Simulation summary

Calculations on GeSe3Te2Y6 (C2/m) with r2SCAN+rVV10 yield an occupied Te 5s band centre relative to EF of -12.76 eV, a 5p orbital population per Te atom (occupied states) of 4.5, an occupied Te 5p band centre relative to EF of -4.34 eV, a 4p orbital population per Se atom (occupied states) of 4.6 and an occupied Se 4p band centre relative to EF of -5.08 eV.
With r2SCAN+rVV10, we obtain for Tl5I5Br (C2/m) an occupied Br 4p band centre relative to EF of -2.29 eV.
Calculations on Bi2CaIn2 (I4/mmm) with r2SCAN+rVV10 yield an occupied Bi 6p band centre relative to EF of -2.11 eV.
Calculations on YbZn2Sb2 (P-3m1) with r2SCAN+rVV10 yield an occupied Sb 5s band centre relative to EF of -10.21 eV, a 5p orbital population per Sb atom (occupied states) of 4.3 and an occupied Sb 5p band centre relative to EF of -3.31 eV.
Calculations on AgCl4CsTl (Cmcm) with r2SCAN+rVV10 yield an occupied Ag 4d band centre relative to EF of -3.53 eV, a 3p orbital population per Cl atom (occupied states) of 5.5 and an occupied Cl 3p band centre relative to EF of -2.21 eV.
Calculations on InRh3S2Sn (R-3m) with r²SCAN yield an occupied Sn 5s band centre relative to EF of -7.95 eV, a 5p orbital population per Sn atom (occupied states) of 2.3, an occupied Sn 5p band centre relative to EF of -3.76 eV, a 3p orbital population per S atom (occupied states) of 4.3 and an occupied S 3p band centre relative to EF of -4.79 eV.
Calculations on laitakarite (Bi4SSe2) with r2SCAN+rVV10 yield an occupied S 3p band centre relative to EF of -3.66 eV.